GaYO (No. 129) was studied in r²SCAN+rVV10, where its unit cell volume equals 112.8 Å³, its number of atoms in the cell equals 6 and its volume per atom equals 18.80 Å³.

kagome Sn2Fe3 was studied in PBE, where its unit cell volume (hexagonal axes, 30 atoms) equals 487.2 Å³.

Within MACE-MPA-0 (machine-learned potential), PdPtAu2 (P-6m2) is found to have a unit cell volume (Z = 1) of 67.08 Å³.

AuPt5 (No. 65) was studied in TM, where its unit cell volume (Z = 2) equals 184.5 Å³.

Within EAM (force field), Al4Fe5W (No. 123) (remark: doubtful: it relaxed to a cell whose proportions differ from the given one's by over 8%) is found to have a unit cell volume of 135.9 Å³ and a number of atoms in the cell of 10.

CoRb2F6 (No. 225) was studied in PBEsol (remark: doubtful), where its unit cell volume (36 atoms) equals 590.9 Å³.

TiZr2Se4Te2 (No. 12) was studied in rVV10, where its unit cell volume (Z = 2) equals 484.9 Å³.

Within PET-OMat-S (machine-learned potential), Sb4Se2STe3 (No. 8) is found to have a unit cell volume of 625.5 Å³ and a number of formula units Z of 2.

CrLuOSe2 (No. 12) was studied in r²SCAN, where its unit cell volume (Z = 4) equals 343.4 Å³.

Within Stillinger-Weber (force field), Zn2Cd5S6Se (No. 160) is found to have a unit cell volume (hexagonal axes) of 996.7 Å³ and a number of atoms in the cell of 42.

Within PET-OMAD-S (machine-learned potential), Cd2SeTe (No. 5) is found to have a unit cell volume (24 atoms) of 746.1 Å³.

AuBa (No. 62) was studied in r²SCAN, where its unit cell volume equals 267.8 Å³, its number of atoms in the cell equals 8 and its volume per atom equals 33.48 Å³.

Within r²SCAN, AlGa (No. 36) is found to have a unit cell volume (8 atoms) of 155.4 Å³.

Bi2Te3 (R-3m) was studied in r²SCAN+rVV10, where its unit cell volume (hexagonal axes, 15 atoms) equals 526.7 Å³.

Within PBEsol, Bi4Ti4Hf (No. 87) is found to have a unit cell volume of 410.0 Å³ and a number of atoms in the cell of 18.

Within r²SCAN, Ga4CdON4 (No. 36) is found to have a unit cell volume of 486.4 Å³ and a number of formula units Z of 4.

Within r²SCAN, AgCuTi2 (No. 129) is found to have a unit cell volume (Z = 2) of 125.3 Å³.

Within PET-OMat-S (machine-learned potential), Co2P (Pnma) is found to have a unit cell volume (12 atoms) of 128.5 Å³.

Al2Ga8Zn (No. 12) was studied in r²SCAN, where its unit cell volume equals 390.1 Å³ and its number of formula units Z equals 2.

NbTaZr2Ge2 (No. 71) was studied in r²SCAN, where its unit cell volume equals 223.6 Å³ and its number of formula units Z equals 2.

Within PBE, brownmillerite In2Sr2O5 (No. 46) is found to have a unit cell volume (36 atoms) of 578.6 Å³ and a volume per atom of 16.07 Å³.

Within r²SCAN+rVV10, Ta2BBr2 (P-3m1) is found to have a unit cell volume of 94.00 Å³ and a number of atoms in the cell of 5.

Within r²SCAN+rVV10, GaHgAgBr4 (No. 82) is found to have a unit cell volume (Z = 2) of 407.1 Å³.

ZnLaMg (No. 189) was studied in vdW-DF-cx, where its unit cell volume equals 217.2 Å³ and its number of atoms in the cell equals 9.